Calculated properties

Calculations on Fm-3m BaO(100) on Fm-3m BaTe(100) with r2SCAN+rVV10 with HSE06 band edges yield a band offset VBM(BaO) − VBM(BaTe) of -0.885 eV and a band offset CBM(BaO) − CBM(BaTe) of 0.298 eV.
Calculations on Na1 S2 Tb1 (#166) with DFT (r2SCAN) yield a splitting of the top two valence bands of 0.00 eV.
Calculations on Ge2 Si2 Y1 (#164) with MACE-MPA-0 (machine-learned potential) yield a lowest zone-centre optic mode frequency (negative when imaginary) of 74.50 cm⁻¹.
Calculations on lithium hydroxide (#129) with r2SCAN+rVV10 and r2SCAN yield an αe of 2.94, a stabilisation energy of the electron polaron of 253 meV, a polaronic electron mass of 1.3 m_0, a Fröhlich electron-phonon coupling parameter for holes of 5.89 and an effective LO phonon energy ħω_LO of 83 meV.
With DFT (r2SCAN), we obtain for Br1 Mo3 S3 (#148) a worst-axis ρ0λ of 42.6 ×10⁻¹⁶ Ω m².
Calculations on zinc selenide (#160) with DFT (r2SCAN) yield a longitudinal e_max of 0.04 C/m², a maximum longitudinal piezoelectric strain coefficient of 0.5 pC/N, a largest shear piezoelectric modulus d of 1.1 pC/N, an absolute hydrostatic piezoelectric constant dh of 0.4 pC/N, a maximum longitudinal piezoelectric voltage coefficient g33* of 6.4 mV m/N and a maximum k_t² of 0.0 %.
Calculations on Cs4TlPb2BiF12 (P21/m) with hybrid DFT (HSE06) yield a computed direct gap Eg^dir of 3.34 eV, a computed SOC-corrected band gap of 2.79 eV, a crystal density of 5.53 g/cm³ and a ΔE vs. competing phases of 28 meV atom⁻¹.
Calculations on strontium selenide (#194) with r2SCAN+rVV10 yield a splitting of the top two valence bands of 0.00 eV.
With DFT (r2SCAN), we obtain for C1 Ga1 V3 (#63) a one-dimensional rms displacement of V atoms at 0 K of 0.039 Å, a one-dimensional rms displacement of Ga atoms at 0 K of 0.038 Å and a one-dimensional rms displacement of C atoms at 0 K of 0.051 Å.
Calculations on Pb2TiNbO6 (P4/mmm) (+1% biaxial strain in the (001) plane) with CHGNet 0.3.0 (machine-learned potential) (remark: without LO-TO splitting) yield a highest Γ-point phonon frequency of 511 cm⁻¹.
With r2SCAN+rVV10 shifted to the HSE06 gap, we obtain for Ga4 Mn1 Se8 Zn1 (#81) a n∞ of 2.57, an ε_inf of 6.58, a refractive index at 589 nm of 2.76, a Δn(λ → ∞) of 0.005, a Δn at 589 nm of 0.005 and a threshold energy for direct absorption of 1 per micrometer of 2.65 eV.
With DFT (r2SCAN), we obtain for La5 P12 Ru19 (#189) a shear modulus of 90.8 GPa, a Young's modulus of 238 GPa, a Poisson coefficient of 0.31, a crystal density of 8.92 g/cm³, a B of 206 GPa and a universal elastic anisotropy index of 0.28.